Q: What does GGA-PBEsol give for Na₃BO₃ (#36)?
A: The magnetic moment per formula unit is 0.00 μB.

Task: estimate the r²SCAN+U result for CuCdFeSnO5 (Pmn21).
Answer: total magnetization 0.00 μB per formula unit

Q: What does r²SCANh give for perovskite RbMnF₃ (#221)?
A: The total magnetic moment is 0.00 μB per formula unit.

Task: estimate the r²SCAN+D3 result for NBr₃Cl₂ (#160).
Answer: total spin moment 0.00 μB per formula unit

Task: estimate the r²SCAN+rVV10 result for LaAcI₂Br₄ (#6).
Answer: net moment 0.00 μB/formula unit

Task: estimate the r²SCAN result for HfPt₂Cu (#139).
Answer: net moment per formula unit 0.00 μB

Q: What does r²SCAN+rVV10 give for C16H22CuN4O10 (P-1)?
A: The magnetic moment is 1.00 μB per formula unit.

Q: What does GGA-PBEsol give for Zr₃HgO (#221)?
A: The total spin moment is 0.00 μB/formula unit.

Q: What does GGA-PBE give for LuFe4C4 (P42/n)?
A: The net moment per formula unit is 0.00 μB.

Q: What does r²SCAN give for Ir4Ge3 (C2/m)?
A: The net magnetic moment is 0.00 μB/formula unit.

Task: estimate the WC result for CrFeZn2 (P4/mmm) (remark: not the ground state).
Answer: total magnetic moment per formula unit 5.02 μB

Task: estimate the r²SCAN+U result for Ba₂LaMoO₆ (#12).
Answer: total spin moment 0.00 μB/formula unit

Q: What does r²SCAN give for ZnAl₂SiO₆ (#13)?
A: The total magnetic moment per formula unit is 0.00 μB.

Q: What does r²SCAN give for TlSrF₃ (#11)?
A: The total spin moment per formula unit is 0.00 μB.

Q: What does r²SCAN+D4 give for BiAlTe (#156)?
A: The total magnetic moment is 0.00 μB/formula unit.

Task: estimate the r²SCAN result for NbO(PO₄) (#9).
Answer: total magnetic moment 0.00 μB/formula unit

Q: What does r²SCAN give for La₂BeO₄ (#14)?
A: The magnetic moment is 0.00 μB per formula unit.

Task: estimate the GGA-PBE result for LiZn₆Al (#225).
Answer: net magnetic moment 0.00 μB per formula unit

Q: What does r²SCAN give for Nd₃TmO₆ (#148) (remark: 4f moments left out)?
A: The magnetic moment is 0.00 μB/formula unit.

Task: estimate the r²SCAN result for Li3(B2H7)(BH4)2 (Cmmm).
Answer: total magnetization per formula unit 0.00 μ_B

Task: estimate the r²SCAN+rVV10 result for Zn₂SbAs (#29).
Answer: total magnetic moment 0.00 μB per formula unit

Task: estimate the r²SCAN result for Ba₂ZnMoO₆ (#225).
Answer: net moment per formula unit 0.00 μB

Task: estimate the r²SCAN+D4 result for AcOI (#129).
Answer: total magnetic moment 0.00 μB per formula unit

Q: What does r²SCAN give for Cs₃Ir₆Ge₅Si (#44)?
A: The net magnetic moment is 0.00 μB/formula unit.

Task: estimate the HSE result for CoPt₃Ni₄ (#12).
Answer: magnetic moment 6.68 μB per formula unit

Task: estimate the r²SCAN result for Nd₂Mn₃CuGe₄ (#115) (remark: 4f moments left out).
Answer: total magnetic moment 0.00 μB per formula unit

Q: What does r²SCAN+rVV10 give for CsSbTe (#11)?
A: The net moment per formula unit is 0.00 μB.

Task: estimate the LDA (VWN) result for ErGa (#63).
Answer: net magnetic moment 2.57 μB per formula unit

Q: What does r²SCAN give for PON (#9)?
A: The total spin moment per formula unit is 0.00 μB.

Task: estimate the r²SCAN result for NbGeAs (P4/nmm).
Answer: total spin moment per formula unit 0.00 μB

Task: estimate the r²SCAN result for CrNi5 (Cmmm).
Answer: total magnetization 5.01 μB per formula unit

Q: What does PBEsol+SOC give for CoRh (#164) (remark: another spin order may be lower)?
A: The magnetic moment is 1.86 μB/formula unit.